Computed values

a photovoltaic cell's simulation (drift-diffusion, with HSE06's gap and AMSET on r²SCAN's bands) gives InAlTeS2 (Cmc21) a power conversion efficiency under lamp illumination of 12.69 %, a fill factor (FF) under the lamp of 78 %, a short-circuit current density J_sc normalized to lamp irradiance of 175 mA/W and an open-circuit voltage under lamp illumination of 0.93 V.